Sr4PtO6 in R-3c
functional: hybrid DFT (HSE06)
high-frequency dielectric constant ε∞: 4.02
refractive index: 2.00
double refraction: 0.055
reflectance in the transparent region below the gap: 0.112
electronic polarizability αe: 19.6 Å³ per formula unit

In3Ga2P4Sb(11-20) surface in R3m, 6.2 Å thick layer
functional: vdW-DF3-opt2
CBM depth below vacuum: 4.81 eV